Calculated properties

We ran r²SCAN+rVV10 on NiU2Sb4 in P-4m2, tetragonal and found that its unit cell volume (7 atoms) is 172.4 Å³ and its volume per atom is 24.63 Å³. When InGa3P3Bi in R3m is calculated with DFT-r2SCAN, the cell volume V (hexagonal axes) is 583.8 Å³, the number of formula units Z is 3 and the volume per atom is 24.33 Å³. When kesterite CdCu2GeSe4 in I-4, tetragonal is calculated with SG4, the conventional cell volume is 363.2 Å³, the number of atoms in the cell is 16 and the volume per atom is 22.70 Å³. We ran r²SCANh on La14Ti12O45 in P312 and found that its unit cell volume (71 atoms) is 871.2 Å³. When NbSrNO2 in I4cm, tetragonal is calculated with PET-OMAD-S (machine-learned potential), the conventional cell volume is 262.4 Å³ and the number of atoms in the cell is 20. We ran DFT-r2SCAN on Ba3PCl3 in Pm-3m, cubic and found that its unit cell volume is 261.3 Å³ and its number of atoms in the cell is 7. When wolframite-type WMgO4 in P2/c, monoclinic is calculated with DFT-r2SCAN, the unit-cell volume is 131.1 Å³, the number of formula units Z is 2 and the volume per atom is 10.93 Å³. We ran r²SCAN+D3(BJ) on Be2MgTe3 in Cc, monoclinic and found that its unit cell volume (24 atoms) is 612.5 Å³ and its volume per atom is 25.52 Å³. When Ga3YN4 in Pm-3m, cubic is calculated with DFT-PBE, the unit cell volume is 91.70 Å³ and the number of atoms in the cell is 8. When Ni2Co2Fe in P-1, triclinic is calculated with EAM (force field), the volume of the unit cell is 55.53 Å³ and the number of formula units Z is 1. When Ru3Mo in P6_3/mmc, hexagonal is calculated with PET-OMAD-S (machine-learned potential), the volume of the conventional unit cell (8 atoms) is 110.1 Å³ and the volume per atom is 13.76 Å³. We ran r²SCAN+U on TaTiCa2O6 in P2_1/m, monoclinic and found that its conventional cell volume (Z = 2) is 238.4 Å³. When NiPt4Fe5 in Pmmm, orthorhombic is calculated with EAM (force field), the unit-cell volume is 124.7 Å³, the number of atoms in the cell is 10 and the volume per atom is 12.47 Å³. We ran GFN1-xTB (tight binding) on Sn4Ge2PbSi in Cm, monoclinic and found that its unit cell volume is 489.2 Å³, its number of atoms in the cell is 16 and its volume per atom is 30.58 Å³. When Pt6MnTi5 in Immm, orthorhombic is calculated with DFT-r2SCAN, the unit cell volume (Z = 2) is 365.5 Å³. We ran DFT-PBEsol on AlGaScInS6 in R3, rhombohedral and found that its volume of the unit cell (hexagonal axes) is 581.1 Å³ and its number of formula units Z is 3. When VFeSrF10 in Pc, monoclinic is calculated with PBE+U, the unit cell volume (26 atoms) is 441.7 Å³. We ran PET-OMAD-S (machine-learned potential) on Nb6PtAu in Pm-3 and found that its unit cell volume is 136.8 Å³ and its number of atoms in the cell is 8. When Al2CuAgTe4 in I-4, tetragonal is calculated with DFT-r2SCAN, the volume of the conventional unit cell is 463.3 Å³, the number of formula units Z is 2 and the volume per atom is 28.96 Å³. We ran DFT-r2SCAN on SrCu2F6 in C2/c and found that its volume of the conventional unit cell (Z = 16) is 1899 Å³. We ran rigid-ion Morse (force field) on β-tridymite SiO2 and found that its unit cell volume (12 atoms) is 204.1 Å³. We ran DFT-r2SCAN on Pt2Ga3 in P-3m1, trigonal and found that its unit cell volume (5 atoms) is 81.79 Å³. We ran DFT-r2SCAN on In4BP5 in I-4m2, tetragonal and found that its unit-cell volume is 450.8 Å³ and its number of atoms in the cell is 20. We ran DFT-PBEsol on Pt8NiFe in P2/m, monoclinic and found that its cell volume V (Z = 1) is 143.6 Å³ and its volume per atom is 14.36 Å³. When 3R-NbS2 in R3m is calculated with GFN1-xTB (tight binding), the unit cell volume (hexagonal axes, 9 atoms) is 143.4 Å³. We ran DFT-r2SCAN on Os3WSc2 in P6_3/mmc, hexagonal and found that its conventional cell volume is 203.5 Å³, its number of atoms in the cell is 12 and its volume per atom is 16.96 Å³. When AlGaSe3 in Cc, monoclinic is calculated with DFT-PBEsol, the cell volume V is 487.6 Å³ and the number of formula units Z is 4. When Cu6Pb in R-3m is calculated with GFN1-xTB (tight binding) (remark: doubtful: it relaxed to a cell whose proportions differ from the given one's by over 8%), the volume of the conventional unit cell (hexagonal axes, 21 atoms) is 333.3 Å³. When SnCdO3 in C2/m, monoclinic is calculated with MACE-MPA-0+D3(BJ) (machine-learned potential), the cell volume V (20 atoms) is 281.1 Å³. We ran DFT-PBEsol on Ba3GeSe4 in P4/mmm, tetragonal and found that its conventional cell volume (Z = 1) is 260.3 Å³. When In3AuCu2Pd3Hf3 in Imm2, orthorhombic is calculated with PET-OMAD-S (machine-learned potential), the conventional cell volume (Z = 2) is 408.9 Å³. We ran DFT-PBEsol on Sn2OF2 in P4_2/nmc, tetragonal and found that its unit-cell volume is 336.9 Å³ and its number of formula units Z is 4.